DFT results

gamma-BLiO₂, temperature: 300 | GGA-PBEsol | κL along the c axis at room temperature from the phonon BTE with PBEsol: 35.06 W/m-K